Computed values

crystal & space group & system & theory & remark & result \\
\hline
Ag2MnCr2Se6 & C2/m & - & DFT-r2SCAN & - & 4p-projected electron count per Se site in the occupied bands 4.7; selenium 4p band centre (filled states only, valence band top at zero) -3.22 eV \\
Tl₂MnUCl₈ & P2/m & - & r2SCAN+U+rVV10 shifted to the HSE06 gap & - & calculated absorption onset energy minus bandgap 0.71 eV; photon energy at which the direct absorption coefficient reaches 10 μm⁻¹ 4.91 eV; α at 589 nm (direct transitions only) 0.00 per μm; theoretical maximum power conversion efficiency of a 0.5 μm thick solar cell from direct absorption 3.3 % \\
SrSi₀.₇₅Ge₀.₂₅O₃ & C2/c & random alloy & DFT-r2SCAN & - & mean Si–O NN distance 1.63 Å; mean Ge–O NN distance 1.75 Å \\
TiO & Pmm2 & - & r2SCAN+U & - & magnetization M 0.00 Bohr magnetons per atom \\
YbYHf2Si8C3N11 & P1 & - & DFT-r2SCAN & - & B0 200 GPa \\
Sr₂Au₃Ga & Fmmm & - & DFT-r2SCAN & - & plasma energy ħω_p 4.24 eV; √⟨v_F²⟩ 5.29 ×10⁵ m/s; ρ0λ product 17.4 ×10⁻¹⁶ Ω m²; minimum plasma frequency 3.32 eV; maximum plasma energy ħω_p 4.83 eV; ρ × λ (best axis) 13.9 ×10⁻¹⁶ Ω m² \\
Li2NpF8 & I4/mmm & - & r2SCAN shifted to the HSE06 gap & - & refractive index perpendicular to the c axis at 589 nm 1.70; RI at 589 nm (along c) 1.78 \\
Ga4SnO8 & C2/m & - & r2SCAN+rVV10 & - & work of adhesion to Ni(111) (r2SCAN+rVV10) 0.85 J/m^2 \\
Ba₂Sr₄N₃I₃ & P-3m1 & - & r2SCAN+rVV10 shifted to the HSE06 gap & - & calculated absorption onset energy minus bandgap 0.80 eV; photon energy at which the direct absorption coefficient reaches 10 μm⁻¹ 3.12 eV; α at 589 nm (direct transitions only) 0.27 per μm; theoretical maximum power conversion efficiency of a 0.5 μm thick solar cell from direct absorption 10.3 % \\
Sr₂MgIn₃Al₄ & P-4m2 & - & DFT-r2SCAN & - & density 4.32 g/cm3 \\
ScNbO4 & Pnc2 & Nb on Sc's site & DD-RSH-CAM & further charges may be stable & E(2+/+) - E_VBM 4.14 eV; E_CBM - E(2+/+) 1.76 eV \\
LuGeO₃Cl & C2/m & - & DFT-r2SCAN & - & 5d-projected electron count per Lu site in the occupied bands 1.2; lutetium 5d band centre (filled states only, valence band top at zero) -2.34 eV; 4f-projected electron count per Lu site in the occupied bands 14; lutetium 4f band centre (filled states only, valence band top at zero) -1.86 eV; 4s-projected electron count per Ge site in the occupied bands 0.6; germanium 4s band centre (filled states only, valence band top at zero) -7.20 eV \\
La3BeInS7 & P63 & - & DFT-r2SCAN & - & phonon cut-off frequency ν_max 498 cm^-1; frequency of the uppermost LO branch as q → 0 495 cm^-1; ⟨ωph⟩ 201 cm^-1; θD (from mean phonon frequency) 386 K; largest phonon DOS gap 140 cm^-1; phonon zero-point energy EZP 37.4 meV per atom \\
ordered Si₀.₅Ge₀.₁₂₅Sn₀.₃₇₅ & Pmm2 & at 1 GPa & SCAN+rVV10 & - & near-Fermi-level density of states (DOS, window half-width ≈ 0.2 eV) 0.024 states/eV per atom \\
HRhO₂ & Pmn2₁ & - & r2SCAN+D3(BJ) & - & lowest zone-center optical phonon frequency (negative if imaginary) 164.7 cm^-1 \\
Sr₂YAlCr₂O₇ & Ima2 & - & r2SCAN with spin–orbit coupling & - & Cr orbital moment for magnetization along the a axis -0.025 Bohr magnetons \\
(311)-oriented FeGe surface & C2/m & - & DFT-r2SCAN & - & surface energy 1.26 J/m^2 \\
Co₂PdFe₄ & I4mm & -1.6% biaxial strain in the (110) plane & DFT-r2SCAN & - & magnetization M 2.17 Bohr magnetons per atom \\
ZnGa₃Al₁₂ & P4/mmm & - & DFT-r2SCAN & - & Zn 3d projected DOS at the Fermi level (states/eV per Zn atom) 0.018; Ga 4s projected DOS at the Fermi level (states/eV per Ga atom) 0.12; Ga 4p projected DOS at the Fermi level (states/eV per Ga atom) 0.21; Al 3p projected DOS at the Fermi level (states/eV per Al atom) 0.22 \\
ordered Mg₀.₇₅Zn₀.₂₅O & I4/mmm & - & r2SCAN+rVV10 & - & E_form -2.69 eV per atom \\
ordered Hf₀.₅Zr₀.₅O₂ & - & neutral O-site vacancy (on the site with bonds of Zr 2.13, Hf 2.13, Hf 2.25, Zr 2.26 Å), ordered ferroelectric, charge state 0 & RPA+ on r2SCAN's orbitals & this method missed its lab check & formation energy with respect to 1/2 O₂ in the gas phase 6.50 eV \\
MnRuIr₂ & I4/mmm & - & DFT-r2SCAN & - & plasma energy ħω_p 5.12 eV; √⟨v_F²⟩ 4.34 ×10⁵ m/s; ρ0λ product 8.87 ×10⁻¹⁶ Ω m²; minimum plasma frequency 2.88 eV; maximum plasma energy ħω_p 5.93 eV; ρ × λ (best axis) 6.70 ×10⁻¹⁶ Ω m² \\
Zr₆IrGa₂ & P-62m & - & DFT-r2SCAN & - & mean Zr Bader volume 17.9 Å3; mean Ir Bader volume 27.4 Å3; mean Ga Bader volume 25.0 Å3 \\
a-SiO₂-MgO-TiO₂ (27 mol% MgO and 9 mol% TiO₂, balance SiO₂) & - & - & r2SCAN+rVV10 & a learned potential made the glass & density 2.673 g/cm3; elastic modulus (E) 80.836 GPa; mean cation coordination number 4.252; mean bond distance 1.770 Å; energy of formation ΔEf -2.994 eV per atom \\